Computed values

r2SCAN+rVV10 run on C18H22CuN4O8S2 in P-1 finished: m(Cu) = 0.61 μ_B
r2SCAN run on MgTi2CrIr2Al2 in P-4m2 finished: K0 = 176 GPa
HSE06 run on Sr2ZnO2IBr in I4mm finished: theoretical Eg^dir = 4.37 eV, theoretical Eg^SOC = 3.15 eV, theoretical min. direct gap (incl. SOC) = 4.05 eV
r2SCAN+rVV10 with HSE06 band edges run on CsRbPtH2 in R3m, H vacancy, site 3a at 0 0 0.83 finished: N_unpaired (q = +1) = 0.00, N_unpaired (q = 0) = 1, N_unpaired (q = -1) = 0.00
r2SCAN+rVV10 run on CrSe2 in R3m finished: me* (DOS) = 3.5 m₀, Nc at 300 K = 1.6e+20 cm⁻³, separation between the lowest conduction band and the next one of the same spin = 0.03 eV, hole mass = 0.88 m₀, hole DOS effective mass = 2.3 m₀, VB effective density of states at 300 K = 8.5e+19 cm⁻³
r2SCAN run on In5Ga2 in P-1 finished: 5s orbital population per In atom (occupied states) = 1.2, occupied In 5s band center relative to the Fermi level = -4.71 eV, 5p orbital population per In atom (occupied states) = 1.7, occupied In 5p band center relative to the Fermi level = -3.52 eV, 4s orbital population per Ga atom (occupied states) = 1.2, occupied Ga 4s band center relative to the Fermi level = -5.87 eV
r2SCAN+rVV10 run on LiSr3Cd in Cmcm finished: mean imaginary relative permittivity ε″ due to interband transitions in the 800–2500 nm range = 19.9, ⟨σ_abs⟩/V over the 700–1350 nm band for a small sphere in H₂O = 7.8 μm² per μm³, ⟨σ_abs⟩/V over the 400–700 nm band for a small sphere in H₂O = 52.1 μm² per μm³
r2SCAN+rVV10 run on Na2CdUTe4 in P2/m finished: energy above hull (E_hull) = 48 meV atom⁻¹, atomization energy per atom = 3.38 eV per atom, volumetric mass density = 6.10 g/cm3, formation energy with SOC = -0.922 eV per atom